Calculated properties

According to MACE-MPA-0 (machine-learned potential), C substituting for N (next to 1 Hf and 5 Zr) in Hf3Zr2N5 [I4/mmm] (1 in 25) has a substitution energy E_sub of 1.21 eV.